DFT results

Crystal & Space group & Functional & Interband ε2 (3 eV) & Interband ε2 (5 eV) \\
\hline
Zr3Ti2Ge3 (zirconium titanium germanide) & P63/mcm & r2SCAN & 13 & 11 \\
Sc8P3Te4Se & R-3m & r2SCAN & 7.2 & 9.0 \\